Simulation summary

| Formula | Symmetry | System | Theory | Lattice thermal conductivity [W/(m K)] | Isotopically pure lattice thermal conductivity [W/(m K)] | Lattice thermal conductivity in 100 nm grains [W/(m K)] | Lattice thermal diffusivity [mm²/s] | Isochoric heat capacity [MJ/(m³ K)] | Heat capacity weighted anharmonic linewidth percent of frequency |
|---|---|---|---|---|---|---|---|---|---|
| orthorhombic ordered Sn0.25Ge0.75O2 | Immm | 300 K | r2SCAN | 23 | 24 | 13 | 7.8 | 2.90 | 1.1 |